Calculated properties

| crystal | symmetry | theory | remark | ΔE$_{hull}$ [meV atom⁻¹] | density ρ [g/cm3] | formation energy per atom including spin-orbit coupling [eV per atom] |
|---|---|---|---|---|---|---|
| Li3SmBi2S6 | C2/m | r2SCAN | 4f levels left out | 0.0 | 5.02 | -1.209 |